DFT results

Zr5Ge2Si2 [Cmce] was studied in DFT-r2SCAN, where its resistivity–mean free path product along the worst axis equals 27.7 ×10⁻¹⁶ Ω m².
Within DFT-r2SCAN, a (100) film of HfO2 (about 7 Å thick, with Se for the outermost O) (remark: doubtful) is found to have a vacuum work function of 3.97 eV.
Within r2SCAN+U, barium cobalt fluoride (Ba4Co6F19) [C2, #5] (at 300 K) is found to have a size of cubic forces relative to harmonic forces in per cent for classical thermal motion of 25, a percentage contribution of four-phonon processes to the scattering of heat-carrying phonons of 5 and a percent of lattice heat conduction due to interband phonon tunneling of 27.
sodium indium scandium selenide (Na2InScSe4) [I-4, #82] (on the lattice of Na2InGaSe4) was studied in N12-SX, where its theoretical band gap equals 3.23 eV.
The (110) face of Mg3La4Y intermetallic [P4/mmm, #123] (13.6 Å film) was studied in DFT-PBEsol, where its surface energy equals 0.89 J/m^2.
strontium calcium copper oxide (Sr2CaCu3O6) [P4/mmm, #123] was studied in r2SCAN+U, where its density of states at the Fermi level equals 0.25 per eV per atom.
Sr substituting for La in La2NiAl4Ge2 [I4/mmm] (1 in 8) was studied in DFT-HSE06, where its density of electronic states g(E) within roughly 0.4 eV on either side of the Fermi level equals 0.347 states/eV per atom.
Within DFT-r2SCAN, La2Cu2Ga3 intermetallic [C2/m, #12] is found to have a plasma frequency ωp of 3.60 eV, a vF,rms of 4.24 ×10⁵ m/s, a bulk resistivity × electron mean free path of 17.4 ×10⁻¹⁶ Ω m², a minimum plasma frequency of 3.46 eV, a ħω_p (max) of 3.79 eV and a ρ × λ (best axis) of 16.1 ×10⁻¹⁶ Ω m².
Within DFT-r2SCAN, bismuth aluminum oxide (Bi5Al2O12) [C2/m, #12] is found to have a 6s-projected local density of states at the Fermi level per eV per bismuth atom of 0.23, a 6p-projected local density of states at the Fermi level per eV per bismuth atom of 0.036, a 3p-projected local density of states at the Fermi level per eV per aluminum atom of 0.007 and a 2p-projected local density of states at the Fermi level per eV per oxygen atom of 0.36.
potassium gallium oxide (KGaO2) [I-42d, #122] was studied in DFT-HSE06, where its calculated density equals 3.815 g/cc, its average nearest-neighbor distance equals 2.065 Å, its lattice constant a equals 5.632 Å, its c lattice constant equals 7.731 Å and its average of the 4 shortest interatomic distances from the K site equals 2.713 Å. When KGaO2 (Pbca) is measured, the density is 3.78 g/cm³.
Within DFT-r2SCAN, the (121) surface of DyAlO3 [Pnma] is found to have a surface energy of 1.70 J/m^2.
Within r2SCAN+rVV10, Si-Y-O-N glass (cation ratio Si:Y = 66:34, N/(N+O) = 0.62) (remark: a learned potential made the glass) is found to have a mass density (ρ) of 3.828 g/cc, a Young's modulus (Y) of 150.500 GPa, a mean cation coordination number of 4.766, a mean bond distance of 2.004 Å and a ΔEf of -2.068 eV/atom.